Computed values

Crystal; Space group; Functional; Result
Lu-Co compound Lu3Co; Pnma; r2SCAN; "C44 13.9 GPa; C55 35.8 GPa; C66 35.6 GPa"
Tutton's salt K2Fe(SO4)2·6H2O; -; r2SCAN+U; "C11 39.0 GPa; C12 21.8 GPa; C13 20.4 GPa; C22 44.5 GPa; C23 17.4 GPa; C33 41.9 GPa"
Pd-Pt-Cu compound PdPt2Cu; Imma; r2SCAN; "C11 362 GPa; C12 183 GPa; C13 139 GPa; C22 293 GPa; C23 195 GPa; C33 336 GPa"
Bi2CuVO7; P-1; r2SCAN; "C11 179 GPa; C12 79.4 GPa; C13 56.5 GPa; C22 152 GPa; C23 54.6 GPa; C33 78.5 GPa"
BiBa4Te2Br; I4/mmm; r2SCAN+rVV10; "C11 75.7 GPa; C12 7.5 GPa; C13 7.8 GPa; C33 64.4 GPa; C44 10.3 GPa; C66 11.1 GPa"
Sr-Cu-Zn compound SrCu5Zn7; Imm2; r2SCAN; "C11 181 GPa; C12 64.0 GPa; C13 60.2 GPa; C22 167 GPa; C23 36.6 GPa; C33 172 GPa"
C18H20Cl6N2Si2; P-1; r2SCAN+rVV10; "C45 -2.9 GPa; C46 -0.9 GPa; C56 -1.7 GPa"
Ti2Ir5Si; Pbam; r2SCAN; "C44 178 GPa; C55 184 GPa; C66 129 GPa"